Computed values

trigonal ZrSnGe$_{2}$Se$_{6}$ [P312] | r2SCAN+rVV10 | unit cell volume: 267.4 Å³ | number of atoms in the cell: 10
trigonal CdHgZnS$_{3}$ [P3m1] | PBEsol | unit cell volume: 138.3 Å³ | number of atoms in the cell: 6
trigonal Al$_{2}$Pb [P-3m1] | r2SCAN | unit cell volume: 66.64 Å³ | number of formula units Z: 1
orthorhombic Ca$_{2}$AgBiO$_{4}$ [Pmc2$_{1}$] | MACE-MPA-0 (machine-learned potential) | unit cell volume: 252.3 Å³ | number of formula units Z: 2 | volume per atom: 15.77 Å³